Computed values

In1 Sn4 (space group P6/mmm, hexagonal), (11-20)-oriented surface | GGA-PBEsol | surface energy γ 0.50 J m⁻²
TiNi5 (space group Cmmm) | GGA-PBEsol | mean atomic volume 11.0 Å3/atom
Np1 Rb2 S4 Tl1 (space group P2/m, monoclinic) | r2SCAN+rVV10 | separation of the two highest valence bands in the VBM spin channel 0.04 eV
La5 S2 Te5 (space group C2/m, monoclinic), (20-3)-oriented surface | r2SCAN+rVV10 | work function φ 3.98 eV
Ge1 Pd1 S2 Se1 (space group C2/m, monoclinic), aluminum at the germanium position (Al_Ge) | r2SCAN+rVV10 with HSE06 band edges | unpaired-spin count for q = 0 1 | unpaired-spin count for q = -1 0.00
Cr1 F2 (space group Pbca, orthorhombic), temperature: 300 | HSE06 | proportion of heat-carrying phonon scattering due to 4-phonon interactions at 300 K (Peierls-Boltzmann equation, HSE06 hybrid functional) 18.1 % | κ-weighted median phonon MFP (HSE06, BTE, 300 K) 6.7 nm
B4 Ti3 (space group Immm, orthorhombic) | r²SCAN | zero-point volume expansion 0.83 % of volume | 300 K volume 9.78 Å3/atom | ρ(300 K) 4.53 g cm⁻³ | B_static 231 GPa | bulk modulus at 0 K 225 GPa | bulk modulus at 300 K 223 GPa [measured: density = 4.56 g/cm³ (orthorhombic, theoretical (X-ray) density)]
Ag1 Ca2 O6 W1 (space group P1, triclinic) | r²SCAN | principal EFG component Vzz at the Ag site -9.25 ×10²¹ V/m² | EFG asymmetry parameter η at the Ag site 0.27 | principal EFG component Vzz at the W site -21.6 ×10²¹ V/m² | EFG asymmetry parameter η at the W site 0.18